r2SCAN with HSE06 band edges run on monoclinic ZrO2 (P21/c), Sb on the Zr site (Sb(Zr)) finished: ZPL position for hole capture by a center of charge -1 = 2.92 eV, lattice reorganization energy λ (h⁺ capture, initial q = -1) = 0.94 eV, average vibrational quantum for hole capture by a center of charge -1 = 64 meV, lower limit of the Huang-Rhys parameter for hole capture at q = -1 = 14.6, classical hole capture barrier (q = -1) = 1.05 eV, peak emission energy Eem for hole capture at charge -1 (if radiative) = 1.98 eV